Calculated properties

| Formula | Space group | Method | Remark | Result |
|---|---|---|---|---|
| FeAlIrO6 | P-31c | r2SCAN+U | - | K0 194 GPa |
| RbCu2TaSe4 | Ama2 | r2SCAN and r2SCAN+rVV10 | - | max. polar LO freq. 297 1/cm |
| ScInSe2 | R-3m | r2SCAN | without LO-TO splitting | highest optical phonon frequency at Γ 269 1/cm |
| TeO2 (100)–Ag (001) interface | - | r2SCAN+rVV10 | this method failed a lab check: a work of adhesion's change between two substrates | work of separation W_sep 0.470 J m⁻²; work of adhesion (lesser of the work of separation and twice the metal surface energy) 0.465 J m⁻²; equilibrium wetting angle θeq 130 ° |